Simulation summary

## TiGeO$_{4}$ (Cmmm, No. 65)
r2SCAN + SOC results
undoped Seebeck coefficient (a, 900 K): -295 μV/K
undoped Seebeck coefficient (c, 900 K): -694 μV/K

## NbPd$_{6}$Sn (P4/mmm, No. 123), neutral niobium vacancy (VNb), 32-atom supercell, referenced to the pure elements
MS1 results
remark: doubtful: it includes the strain energy of another functional's geometry
defect formation energy: 2.15 eV

## BaHf15O31 (P1)
DFT (r2SCAN) results
electron mass (at 18° from a): 20 m_e
electron mass (at 5° from the normal to the ac plane): 22 m_e
electron mass (at 19° from c): 33 m_e

## Si$_{0.62}$Al$_{0.38}$O$_{x}$N$_{y}$ glass (N/(N+O) = 0.15)
r2SCAN+rVV10 results
remark: a learned potential made the glass; the cells have voids
Cahill-Pohl minimum thermal conductivity at 300 K: 1.3 W/(m K)
Cahill-Pohl minimum thermal conductivity at high temperature: 1.6 W/(m K)
longitudinal speed of sound: 7.14 km/s
transverse speed of sound: 4.11 km/s

## Sr$_{2}$ZrO$_{4}$ (Pbam, No. 55), 300 K
DFT (r2SCAN) results
median free path (heat carriers): 31 nm
median speed (heat carriers): 3.1 km/s
median lifetime (heat carriers): 8.4 ps

## MgSnO3 (I4/mcm)
hybrid DFT (HSE06) results
computed band gap: 3.29 eV
experiment: MgSnO3 (phase not stated): optical gap = 3.38 eV (film, direct allowed, spray-deposited from 1:1 Mg:Sn solution, annealed at 500 C, Tauc plot)

## ZnCr2Te4 (Fd-3m)
vdW-DF2 results
density of states within about 0.4 eV of the Fermi level: 0.208 states/eV per atom
spin polarisation near the Fermi level: 72.96 %
largest spin moment on one atom: 3.305 μB

## Pb2Cd2S3Te (Cm), +1.6% uniaxial strain along [010]
hybrid DFT (HSE06) results
lowest optical phonon at the zone centre (negative if imaginary): -50.73 cm⁻¹

## TaV2Sb (Ama2)
DFT (r2SCAN) results
states at the Fermi level per eV per atom of its element (Ta 5d): 0.29
states at the Fermi level per eV per atom of its element (V 3d): 0.59
states at the Fermi level per eV per atom of its element (Sb 5s): 0.002
states at the Fermi level per eV per atom of its element (Sb 5p): 0.018

## Lu$_{2}$Zr$_{3}$O$_{9}$ (P$\bar{1}$, No. 2)
r2SCAN, of the electrons alone, at long wavelengths results
birefringence: 0.043
refractive index: 2.137

## CaPdAl5 (P4/mmm)
DFT (r2SCAN) results
states at the Fermi level: 0.26 per eV per atom

## K$_{2}$TlInSe$_{4}$ (I$\bar{4}$, No. 82)
r2SCAN+rVV10 results
hole mass (in the ab plane): 1.1 m_e
hole mass (along c): 0.35 m_e

## NiMnCr$_{2}$O$_{6}$ (R3, No. 146), 600 K
r2SCAN+U results
lattice thermal conductivity: 12 W/(m K)
isotopically pure lattice thermal conductivity: 12 W/(m K)
lattice thermal conductivity in 100 nm grains: 7.6 W/(m K)
lattice thermal diffusivity: 3.1 mm²/s
isochoric heat capacity: 3.93 MJ/(m³ K)
heat capacity weighted anharmonic linewidth percent of frequency: 1.4

## AuGe2 (C2/c)
DFT (r2SCAN) results
computed band gap: 0.00 eV

## film of TiAl (101) on CaTiO$_{3}$ (001)
r2SCAN+rVV10 results
remark: this method failed a lab check: a work of adhesion's change between two substrates
work of separation: 1.91 J/m²
work of adhesion (at most twice the metal's surface energy): 1.91 J/m²
contact angle: 94 degrees

## Sr2InSi (Amm2)
r2SCAN-L results
volume: 31.9 Å³ per atom

## Ti$_{2}$Fe$_{2}$Rh$_{2}$InGa (P$\bar{4}$m2, No. 115)
DFT (r2SCAN) results
electrons per atom (filled shells, In 5s): 1.2
band centre from the Fermi level (filled shells, In 5s): -6.81 eV
electrons per atom (filled shells, In 5p): 2.7
band centre from the Fermi level (filled shells, In 5p): -3.22 eV
electrons per atom (filled shells, Ga 4s): 1.2
band centre from the Fermi level (filled shells, Ga 4s): -7.48 eV

## Sc$_{3}$Ni$_{2}$Ge$_{4}$ (C2/m, No. 12)
DFT (r2SCAN) results
electrons per atom (filled shells, Ge 4p): 3.1
band centre from the Fermi level (filled shells, Ge 4p): -3.39 eV

## FeMnPt$_{3}$Ni$_{4}$ (Imm2, No. 44)
MACE-MPA-0 (machine-learned potential) results
transverse speed of sound in a polycrystal: 2.563 km/s
elastic Debye temperature: 362.4 K

## PdS$_{2}$/HfS$_{2}$ van der Waals heterostructure
HSE06 with r2SCAN's spin-orbit shift results
computed lower sheet's gap: 2.007 eV
computed upper sheet's gap: 2.214 eV

## Nb$_{2}$TeSe$_{8}$ (I422, No. 97)
r2SCAN+rVV10 results
states at the Fermi level per eV per atom of its element (Nb 4d): 0.24
states at the Fermi level per eV per atom of its element (Te 5s): 0.001
states at the Fermi level per eV per atom of its element (Te 5p): 0.14
states at the Fermi level per eV per atom of its element (Se 4p): 0.065

## Ag$_{2}$Mg$_{3}$F$_{8}$ (C2/m, No. 12), 300 K
DFT (r2SCAN) results
lattice thermal conductivity (a): 1.5 W/(m K)
lattice thermal conductivity (b): 1.9 W/(m K)
lattice thermal conductivity (c): 2.7 W/(m K)

## CdZn$_{5}$O$_{6}$ (Pm, No. 6), aluminum substitutional on zinc (AlZn) (site 4 of 5), 1 out of 10
DFT (PBEsol) results
substitution energy: -3.26 eV

## Y$_{10}$RhCd$_{3}$ (P6$_{3}$/mmc, No. 194)
DFT (r2SCAN) results
mean Bader charge (Rh): -3.10 e
mean Bader charge (Cd): -2.03 e